crystal & symmetry & functional & result \\
\hline
nickel copper carbide Ni$_2$CuC$_2$ & P$\bar{3}$m1, trigonal & DFT (r2SCAN) & cell volume V (Z = 4) 210.0 Å³ \\
zinc hafnium nitride ZnHfN$_2$ & P3m1, trigonal & DFT (r2SCAN) & cell volume V 48.20 Å³; number of formula units Z 1 \\